## Ba3ZnON2 (P4/mmm)
r²SCAN + spin-orbit coupling results
remark: The undoped crystal's own electrons and holes change the coefficient by 10 μV/K or more up to 10¹⁸ per cm³ at 600 K and up to 10¹⁹ at 900 K, and the second set's often at heavier doping and lower temperature too. Those values, of which some even have their sign reversed, hang on the gap, and on giving electrons and holes the same relaxation time. r2SCAN usually makes a gap too narrow. HSE06 gives these bands a gap of 1.21 eV
intrinsic σ/τ at 300 K: 1.8e-05 ×10¹⁸ per Ω m s
intrinsic σ/τ at 600 K: 0.022 ×10¹⁸ per Ω m s
intrinsic σ/τ at 900 K: 0.33 ×10¹⁸ per Ω m s

## HgSnS (Cmcm)
HSE06 + spin-orbit coupling results
intrinsic σ/τ at 300 K: 52 ×10¹⁸ per Ω m s
intrinsic σ/τ at 600 K: 55 ×10¹⁸ per Ω m s
intrinsic σ/τ at 900 K: 60 ×10¹⁸ per Ω m s